DFT results

According to r2SCAN+rVV10, a (100) slab of Cd3TeS2 [Fdd2] (terminated by Cd over CdTeS2) has an isotropic part of the surface stress tensor (positive for tension) of 0.2 N/m.
According to r²SCAN, Zr3Co4Ga2 [C2/m] has a Zr-4d N(EF) per eV per Zr atom of 0.68, a Co-3d N(EF) per eV per Co atom of 0.70, a Ga-4s N(EF) per eV per Ga atom of 0.016 and a Ga-4p N(EF) per eV per Ga atom of 0.31.